Compound & Symmetry & System & Functional & Theoretical smallest direct gap [eV] \\
\hline
CH3Cl & Cmc21 & at 3 GPa & r2SCAN0 & 8.519 \\